Pt3Ti2Zn in C2/m | r²SCAN (remark: metallic, and in good metals electrons carry most of the heat) | ratio of bulk modulus to shear modulus 2.38 | P-wave velocity V_P 4.87 km s⁻¹ | v_t 2.53 km s⁻¹ | average sound velocity 2.83 km s⁻¹ | Debye temperature 342 K | minimum phonon thermal conductivity 0.91 W m⁻¹ K⁻¹
Bi5CuS8 in F-43m | r2SCAN+rVV10 | ratio of bulk modulus to shear modulus 9.79 | P-wave velocity V_P 3.39 km s⁻¹ | v_t 1.02 km s⁻¹ | average sound velocity 1.16 km s⁻¹ | Debye temperature 116 K | minimum phonon thermal conductivity 0.34 W m⁻¹ K⁻¹
RuS3O9 in Cc | r²SCAN | ratio of bulk modulus to shear modulus 1.49 | P-wave velocity V_P 4.20 km s⁻¹ | v_t 2.50 km s⁻¹ | average sound velocity 2.77 km s⁻¹ | Debye temperature 345 K | minimum phonon thermal conductivity 0.90 W m⁻¹ K⁻¹
Mn2O24P6SnV3 in P1 | r2SCAN+U | ratio of bulk modulus to shear modulus 2.48 | P-wave velocity V_P 7.89 km s⁻¹ | v_t 4.04 km s⁻¹ | average sound velocity 4.52 km s⁻¹ | Debye temperature 581 K | minimum phonon thermal conductivity 1.7 W m⁻¹ K⁻¹
MoTe4W in Cm | r2SCAN+rVV10 | ratio of bulk modulus to shear modulus 1.90 | P-wave velocity V_P 2.87 km s⁻¹ | v_t 1.59 km s⁻¹ | average sound velocity 1.78 km s⁻¹ | Debye temperature 178 K | minimum phonon thermal conductivity 0.38 W m⁻¹ K⁻¹
VMo2Ir3 in Pmmm | r²SCAN (remark: metallic, and in good metals electrons carry most of the heat) | ratio of bulk modulus to shear modulus 1.92 | P-wave velocity V_P 5.88 km s⁻¹ | v_t 3.26 km s⁻¹ | average sound velocity 3.63 km s⁻¹ | Debye temperature 444 K | minimum phonon thermal conductivity 1.2 W m⁻¹ K⁻¹
GeSiZr2 in P2_1/m | r²SCAN (remark: metallic, and in good metals electrons carry most of the heat) | ratio of bulk modulus to shear modulus 1.63 | P-wave velocity V_P 6.29 km s⁻¹ | v_t 3.65 km s⁻¹ | average sound velocity 4.05 km s⁻¹ | Debye temperature 459 K | minimum phonon thermal conductivity 1.1 W m⁻¹ K⁻¹
Te2Ti in P6_3mc | r2SCAN+rVV10 (remark: metallic, and in good metals electrons carry most of the heat) | ratio of bulk modulus to shear modulus 1.77 | P-wave velocity V_P 2.92 km s⁻¹ | v_t 1.66 km s⁻¹ | average sound velocity 1.84 km s⁻¹ | Debye temperature 181 K | minimum phonon thermal conductivity 0.38 W m⁻¹ K⁻¹
InMgNY2 in P4/mmm | r²SCAN (remark: metallic, and in good metals electrons carry most of the heat) | ratio of bulk modulus to shear modulus 1.28 | P-wave velocity V_P 5.80 km s⁻¹ | v_t 3.58 km s⁻¹ | average sound velocity 3.95 km s⁻¹ | Debye temperature 431 K | minimum phonon thermal conductivity 0.97 W m⁻¹ K⁻¹
Au4In7Sr3 in C2/m | r²SCAN (remark: metallic, and in good metals electrons carry most of the heat) | ratio of bulk modulus to shear modulus 2.48 | P-wave velocity V_P 3.23 km s⁻¹ | v_t 1.65 km s⁻¹ | average sound velocity 1.85 km s⁻¹ | Debye temperature 189 K | minimum phonon thermal conductivity 0.43 W m⁻¹ K⁻¹
NaMn5S8 in P1 | r²SCAN | ratio of bulk modulus to shear modulus 1.72 | P-wave velocity V_P 4.38 km s⁻¹ | v_t 2.51 km s⁻¹ | average sound velocity 2.78 km s⁻¹ | Debye temperature 309 K | minimum phonon thermal conductivity 0.73 W m⁻¹ K⁻¹
AsCoTi2 in P2_1/m | r²SCAN (remark: metallic, and in good metals electrons carry most of the heat) | ratio of bulk modulus to shear modulus 1.83 | P-wave velocity V_P 6.27 km s⁻¹ | v_t 3.52 km s⁻¹ | average sound velocity 3.92 km s⁻¹ | Debye temperature 475 K | minimum phonon thermal conductivity 1.2 W m⁻¹ K⁻¹
C10H8Cl2HgN2S2 in C2/c | r2SCAN+rVV10 | ratio of bulk modulus to shear modulus 2.76 | P-wave velocity V_P 2.66 km s⁻¹ | v_t 1.32 km s⁻¹ | average sound velocity 1.48 km s⁻¹ | Debye temperature 184 K | minimum phonon thermal conductivity 0.52 W m⁻¹ K⁻¹
S8Ta4Zr in P6_3/mmc | r²SCAN (remark: metallic, and in good metals electrons carry most of the heat) | ratio of bulk modulus to shear modulus 1.54 | P-wave velocity V_P 5.09 km s⁻¹ | v_t 3.00 km s⁻¹ | average sound velocity 3.33 km s⁻¹ | Debye temperature 370 K | minimum phonon thermal conductivity 0.86 W m⁻¹ K⁻¹
Al4ScTa in F-43m | r²SCAN (remark: metallic, and in good metals electrons carry most of the heat) | ratio of bulk modulus to shear modulus 1.22 | P-wave velocity V_P 6.90 km s⁻¹ | v_t 4.32 km s⁻¹ | average sound velocity 4.76 km s⁻¹ | Debye temperature 556 K | minimum phonon thermal conductivity 1.3 W m⁻¹ K⁻¹
Ge4Pd2Sc3 in C2/m | r²SCAN (remark: metallic, and in good metals electrons carry most of the heat) | ratio of bulk modulus to shear modulus 2.19 | P-wave velocity V_P 5.21 km s⁻¹ | v_t 2.78 km s⁻¹ | average sound velocity 3.10 km s⁻¹ | Debye temperature 353 K | minimum phonon thermal conductivity 0.88 W m⁻¹ K⁻¹
VNi9Ga2 in P4/mmm | r²SCAN (remark: metallic, and in good metals electrons carry most of the heat) | ratio of bulk modulus to shear modulus 2.17 | P-wave velocity V_P 6.20 km s⁻¹ | v_t 3.31 km s⁻¹ | average sound velocity 3.70 km s⁻¹ | Debye temperature 496 K | minimum phonon thermal conductivity 1.4 W m⁻¹ K⁻¹
SrB2S4 in R-3 | r²SCAN | ratio of bulk modulus to shear modulus 2.70 | P-wave velocity V_P 4.17 km s⁻¹ | v_t 2.08 km s⁻¹ | average sound velocity 2.33 km s⁻¹ | Debye temperature 245 K | minimum phonon thermal conductivity 0.58 W m⁻¹ K⁻¹
Ca2La3Sb3 in P6_3/mcm | r2SCAN+rVV10 (remark: metallic, and in good metals electrons carry most of the heat) | ratio of bulk modulus to shear modulus 1.73 | P-wave velocity V_P 4.01 km s⁻¹ | v_t 2.29 km s⁻¹ | average sound velocity 2.54 km s⁻¹ | Debye temperature 239 K | minimum phonon thermal conductivity 0.48 W m⁻¹ K⁻¹
Ag8Zn in I4/mmm | r²SCAN (remark: metallic, and in good metals electrons carry most of the heat) | ratio of bulk modulus to shear modulus 3.67 | P-wave velocity V_P 3.76 km s⁻¹ | v_t 1.68 km s⁻¹ | average sound velocity 1.90 km s⁻¹ | Debye temperature 220 K | minimum phonon thermal conductivity 0.60 W m⁻¹ K⁻¹
C5H6N2 in P212121 | r2SCAN+rVV10 | ratio of bulk modulus to shear modulus 2.08 | P-wave velocity V_P 3.85 km s⁻¹ | v_t 2.09 km s⁻¹ | average sound velocity 2.33 km s⁻¹ | Debye temperature 338 K | minimum phonon thermal conductivity 1.1 W m⁻¹ K⁻¹
Sc2SrTe4 in Pnma | r2SCAN+rVV10 | ratio of bulk modulus to shear modulus 1.87 | P-wave velocity V_P 3.99 km s⁻¹ | v_t 2.23 km s⁻¹ | average sound velocity 2.48 km s⁻¹ | Debye temperature 236 K | minimum phonon thermal conductivity 0.48 W m⁻¹ K⁻¹
MgPd4V in P4/mmm | r²SCAN (remark: metallic, and in good metals electrons carry most of the heat) | ratio of bulk modulus to shear modulus 2.61 | P-wave velocity V_P 4.89 km s⁻¹ | v_t 2.46 km s⁻¹ | average sound velocity 2.76 km s⁻¹ | Debye temperature 334 K | minimum phonon thermal conductivity 0.90 W m⁻¹ K⁻¹
AgF3OTe in P4_2/n | r²SCAN | ratio of bulk modulus to shear modulus 3.23 | P-wave velocity V_P 3.16 km s⁻¹ | v_t 1.48 km s⁻¹ | average sound velocity 1.67 km s⁻¹ | Debye temperature 202 K | minimum phonon thermal conductivity 0.57 W m⁻¹ K⁻¹